compound  symmetry  theory  intraband plasma frequency [eV]
Ag$_2$In$_4$Sc  I4/mmm, No. 139  r2SCAN, from the optical spectrum  5.28
La2C3  I-43d  r2SCAN, from the optical spectrum  1.41